compound, symmetry, case, method, remark, result
monoclinic KSrBeCl5, C2/c, -, HSE, -, calculated band gap 6.8 eV
triclinic Cu4Mo5O17, P-1, electron transport, r²SCAN with spin–orbit coupling, "The undoped crystal's own electrons and holes change the coefficient by 10 μV/K or more up to 10¹⁸ per cm³ at 600 K and up to 10¹⁹ at 900 K, and the second set's often at heavier doping and lower temperature too. Those values hang on the gap, and on giving electrons and holes the same relaxation time. r2SCAN usually makes a gap too narrow. HSE06 gives these bands a gap of 1.66 eV; The electrons are so heavy that they may hop rather than move in bands, which the calculation assumes", Seebeck coefficient α for a doping density of 1e+18/cm³ at 900 K -221 μV K⁻¹; Seebeck coefficient α for a doping density of 1e+19/cm³ at 900 K -373 μV K⁻¹; Seebeck coefficient α for a doping density of 1e+20/cm³ at 900 K -379 μV K⁻¹; Seebeck coefficient α for a doping density of 1e+21/cm³ at 900 K -190 μV K⁻¹
Ca2MgCu3, R-3m, -, r²SCAN, -, ωp 5.39 eV; RMS Fermi velocity 6.51 ×10⁵ m/s; ρ·λ 12.1 ×10⁻¹⁶ Ω m²; minimum plasma frequency 5.33 eV; maximum plasma frequency 5.52 eV; resistivity–mean free path product along the best axis 11.1 ×10⁻¹⁶ Ω m²
triclinic C4H10N4O2, P-1, at 4 gigapascals, rev-vdW-DF2, -, conduction-band effective mass 2.15 m_e
tetragonal ZnBeSi2N4, I-4, self-trapped electron polaron, r²SCAN, no self-trapped carrier was found, self-trapping energy 0.00 eV
Nb4Mn5Al, P4/mmm, -, r²SCAN, -, bulk modulus K 172 GPa
non-crystalline SiN1.333, -, "Hf substitutional on Si (Hf_Si), averaged over sites", HSE, this method missed its lab check in oxides; a learned potential made the glass; only 3 of 6 sites gave a value, "vertical charge transition level above the VBM, charge +1 to 0 1.09 eV; vertical trap depth below the conduction band edge for q = +1 → 0 3.15 eV"
monoclinic CaHAsO4·2H2O, Cc, -, HSE, -, calculated monolayer band gap 6.18 eV
monoclinic Pd3Sn4, C2/m, "(100) face, outermost layer a half-occupied layer of Sn, subsurface Pd", r²SCAN, -, work function 4.3 eV
monoclinic Sr2YScSe4, P2/m, -, r²SCAN+rVV10, "metallic, and in good metals electrons carry most of the heat", Pugh ratio (K/G) 1.58; vl 4.86 km/s; sound velocity vT (shear mode) 2.85 km/s; average sound velocity 3.15 km/s; TD 319 K; minimum lattice thermal conductivity κ_min 0.68 W m⁻¹ K⁻¹
tetragonal ZnBeS2, P-4m2, p-type carriers, HSE06 with spin–orbit coupling, -, Seebeck coefficient α for a doping density of 1e+18/cm³ at room temperature 517 μV K⁻¹; Seebeck coefficient α for a doping density of 1e+19/cm³ at room temperature 324 μV K⁻¹; Seebeck coefficient α for a doping density of 1e+20/cm³ at room temperature 155 μV K⁻¹; Seebeck coefficient α for a doping density of 1e+21/cm³ at room temperature 53 μV K⁻¹
tetragonal ZrVSi, I4/mmm, -, r²SCAN, -, worst-axis resistivity scaling figure of merit ρ0 × λ 30.7 ×10⁻¹⁶ Ω m²